intermetallic Er2CuAl3 (space group R-3m, No. 166); r2SCAN+rVV10; adhesion energy per unit area on Mg(0001) calculated with r2SCAN+rVV10 1.90 J m⁻²; W_ad/W_coh with Mg(0001) (r²SCAN+rVV10) 1.34
bismuth gallium chloride (BiGaCl) (space group P-1, No. 2); HSE06; calculated E_g (with SOC) 0.94 eV
Ni5Ga3/diamond(110); r²SCAN; specific interface energy γ_i 4.20 J m⁻²
intermetallic Pd2Ga (013) (space group Pnma, No. 62); r²SCAN; E_surf 1.43 J m⁻²
SnGe4Se4Te (space group R3m); r2SCAN+rVV10; cell length a 4.024 Å; lattice constant c 52.66 Å; ρ 5.752 g/cc; avg. NN distance r_NN 2.715 Å
Sn2Ge2C3 (space group R3m); PBEsol; atomic volume 16.0 A^3/atom
intermetallic CrIr (space group Pmma, No. 51); r²SCAN; enthalpy of formation -0.25 eV per atom
lanthanum platinum germanide (LaPtGe) (space group P-6m2, No. 187); r²SCAN; 5d-projected electron count per La site in the occupied bands 1.9; centre of gravity of the occupied La 5d states with respect to the Fermi energy -2.67 eV; 4f-projected electron count per La site in the occupied bands 0.2; centre of gravity of the occupied La 4f states with respect to the Fermi energy -1.72 eV; 5d-projected electron count per Pt site in the occupied bands 9.0; centre of gravity of the occupied Pt 5d states with respect to the Fermi energy -3.42 eV
intermetallic Ba2Al3 (space group Immm, No. 71); r²SCAN; 5p-projected electron count per Ba site in the occupied bands 5.9; centre of gravity of the occupied Ba 5p states with respect to the Fermi energy -14.08 eV; 3p-projected electron count per Al site in the occupied bands 2.6; centre of gravity of the occupied Al 3p states with respect to the Fermi energy -2.25 eV
intermetallic RhPdAl4 (space group C2/m, No. 12); r²SCAN; perceptual lightness L* 76; a* value 4; CIELAB b* (+ yellow, − blue) -2; chroma (C*_ab) 4
ScZrTi2Sb2 (space group I4mm); r²SCAN (remark: metallic, and in good metals electrons carry most of the heat); ratio of bulk modulus to shear modulus 1.92; P-wave velocity V_P 5.35 km/s; transverse speed of sound 2.97 km/s; Debye velocity 3.30 km/s; Debye temperature θ_D 357 K; κ_min 0.83 W/m·K
calcium palladium antimonide (Ca2Pd6Sb3) (space group P-62m, No. 189); r²SCAN; mean atoms-in-molecules (AIM) charge on Ca 1.45 e; mean atoms-in-molecules (AIM) charge on Pd -0.46 e; mean atoms-in-molecules (AIM) charge on Sb -0.04 e
Fe(NH3)3F3 (space group P21/c); HSE06; calculated direct band gap 3.98 eV
manganese titanium vanadium selenide (MnTiVSe4) (space group Cm, No. 8); r2SCAN+U and PBEsol+U (remark: signs depend on the cell's orientation); piezoelectric strain tensor component d11 -7.5 pC/N; piezoelectric strain tensor component d12 1.4 pC/N; piezoelectric strain tensor component d13 2.6 pC/N; piezoelectric strain tensor component d15 5.9 pC/N; piezoelectric strain tensor component d24 -8.8 pC/N; piezoelectric strain tensor component d26 -13.0 pC/N
intermetallic CuAl (111) (space group Pmma, No. 51); r²SCAN; E_surf 1.07 J m⁻²
Al2 As1 In2 Sb3 (space group R3m, No. 160); PBEsol; modulus of rigidity (Hill average) 25.36 GPa; Hill-averaged Young's modulus 65.21 GPa; elastic constant C11 89.01 GPa; elastic constant C12 34.27 GPa; elastic constant C13 28.48 GPa; elastic constant C33 96.05 GPa